## Cu2Ga2TeSe3 (space group C2), electrons
HSE06+SOC results
Seebeck coefficient (1e+18 cm⁻³ doping, 900 K): -373 uV/K
Seebeck coefficient (1e+19 cm⁻³ doping, 900 K): -190 uV/K
Seebeck coefficient (1e+20 cm⁻³ doping, 900 K): -90 uV/K